Task: estimate the r2SCAN meta-GGA result for thorium nitride chloride (#129).
Answer: off-diagonal fraction κOD/κL at room temperature (BTE, r2SCAN) 2 %, ratio of κL in the most conductive direction to that in the least conductive at room temperature (Boltzmann transport, r²SCAN) 6.01, r2SCAN BTE phonon thermal conductivity κph in the direction of poorest heat conduction at room temperature 1.83 W/(m K), mean relative phonon linewidth at room temperature (BTE, r2SCAN) 1.6 %, lattice thermal conductivity along the most conductive direction at room temperature (BTE, r2SCAN) 11.01 W/(m K) and mean free path above which phonons carry half of the heat at room temperature (Boltzmann transport, r²SCAN) 14.8 nm

Task: estimate the Boltzmann equation in r2SCAN result for MgHg(CO₃)₂ (#148).
Answer: off-diagonal fraction κOD/κL at room temperature (BTE, r2SCAN) 8 %, orientationally averaged κ_lat at room temperature from r2SCAN 4.31 W/(m K), ratio of κL in the most conductive direction to that in the least conductive at room temperature (Boltzmann transport, r²SCAN) 1.31, r2SCAN BTE phonon thermal conductivity κph in the direction of poorest heat conduction at room temperature 3.56 W/(m K) and average frequency-normalised phonon broadening at room temperature at the r2SCAN level 2.3 %

Task: estimate the r2SCAN meta-GGA result for zircon-type lutetium orthovanadate.
Answer: off-diagonal fraction κOD/κL at room temperature (BTE, r2SCAN) 5 %, ratio of κL in the most conductive direction to that in the least conductive at room temperature (Boltzmann transport, r²SCAN) 1.21, r2SCAN BTE phonon thermal conductivity κph in the direction of poorest heat conduction at room temperature 6.41 W/(m K), mean relative phonon linewidth at room temperature (BTE, r2SCAN) 2.3 %, lattice thermal conductivity along the most conductive direction at room temperature (BTE, r2SCAN) 7.76 W/(m K) and mean free path above which phonons carry half of the heat at room temperature (Boltzmann transport, r²SCAN) 27.8 nm

Task: estimate the Boltzmann equation in r2SCAN result for distrontium cerate (#55).
Answer: off-diagonal fraction κOD/κL at room temperature (BTE, r2SCAN) 5 %, orientationally averaged κ_lat at room temperature from r2SCAN 6.27 W/(m K), ratio of κL in the most conductive direction to that in the least conductive at room temperature (Boltzmann transport, r²SCAN) 1.53, r2SCAN BTE phonon thermal conductivity κph in the direction of poorest heat conduction at room temperature 5.28 W/(m K) and mean relative phonon linewidth at room temperature (BTE, r2SCAN) 2.3 %

Q: What does r2SCAN meta-GGA give for 3R-CuRhO₂?
A: The off-diagonal fraction κOD/κL at room temperature (BTE, r2SCAN) is 0.0 %, the mean relative phonon linewidth at room temperature (BTE, r2SCAN) is 0.5 %, the isotopically pure average lattice thermal conductivity at room temperature (r2SCAN, BTE) is 83.57 W/(m K) and the four-phonon scattering rate of heat-carrying phonons normalized to their total rate at room temperature (Boltzmann equation, r2SCAN functional) is 19 %.

Task: estimate the Boltzmann equation in r2SCAN result for Ba₂Pt₃O₈ (#166).
Answer: off-diagonal fraction κOD/κL at room temperature (BTE, r2SCAN) 2 % and lattice thermal conductivity (κxx + κyy + κzz)/3 at room temperature (r2SCAN, BTE) 12.17 W/(m K)